First-principles data

crystal & space group & system & method & r2SCAN-calculated hydrogen adsorption energy ΔE_H [eV] \\
\hline
ZrMoN & P4/nmm & (001) surface & r²SCAN & 0.484 \\